When an Al substitutional on Zn in double perovskite Sr₂ZnMoO₆ in I4/m is calculated with DFT-HSE06 (remark: further charges may be stable), the E(+/0) - E_VBM is 3.30 eV and the E_CBM - E(+/0) is 0.34 eV.
We ran r2SCAN with HSE06 band edges on a Li substitutional on Mg in tetragonal Ca1 Mg3 N4 Si1 in I4₁/a (frac. coords [0.02, 0.09, 0.06], Wyckoff symbol 16f) (remark: further charges may be stable) and found that its E(0/-) - E_VBM is 0.82 eV and its E_CBM - E(0/-) is 2.88 eV.
When a Mg substitutional on Al in tetragonal Al1 In3 Sb4 in I4̄2m is calculated with r2SCAN+rVV10 with HSE06 band edges, the E(0/-) - E_VBM is 0.02 eV and the E_CBM - E(0/-) is 0.81 eV.
When an O-site vacancy in orthorhombic Ag2 O4 W1 in Pnnm (Wyck. 8h, x/a = 0.19, y/b = 0.42, z/c = 0.26) is calculated with DD-RSH-CAM, the E(2+/0) - E_VBM is 2.69 eV, the E_CBM - E(2+/0) is 1.13 eV, the E(0/-) - E_VBM is 3.02 eV, the E_CBM - E(0/-) is 0.80 eV, the E(-/2-) - E_VBM is 3.70 eV and the E_CBM - E(-/2-) is 0.13 eV.